Calculated properties

Calculations on Li2SrCr2Se5 (#2) with r2SCAN (remark: the magnetic order is undecided) yield a net magnetic moment of 6.0 μB per formula unit. With HSE06+D3, we obtain for magnesium chloride bromide (#14) a magnetic moment per formula unit of 0.00 μB. Calculations on Cd3Sb2O8 (#12) with r2SCAN yield a net magnetic moment of 0.00 μB/formula unit. Calculations on Ba2MnAlTe5 (Cmc21) with r2SCAN+rVV10 yield a total spin moment of 4.00 μB/formula unit. Calculations on Nd5CoTe2 (#140) with r2SCAN (remark: 4f moments left out) yield a net magnetic moment of 2.94 μB/formula unit. With r2SCAN+rVV10, we obtain for Li3PuCl8 (R-3m) a total magnetic moment of 0.00 μB per formula unit. With r2SCAN, we obtain for Ga2SiS (I-42d) a magnetic moment of 0.00 μB/formula unit. With r2SCAN+rVV10, we obtain for Co8Sn (I4/mmm) a magnetic moment of 14.03 μB per formula unit. With PBEsol, we obtain for L12 PtFe3 (#221) a total spin moment per formula unit of 8.17 μB. Calculations on Mn2Ti3O8 (#166) with HSE06 yield a net magnetic moment of 0.00 μB/formula unit. With r2SCAN, we obtain for inverse spinel nickel aluminum oxide (#91) a magnetic moment of 0.00 μB per formula unit. Calculations on Co2PdNi (#65) with r2SCAN (remark: another spin order may be lower) yield a total magnetic moment of 4.90 μB per formula unit.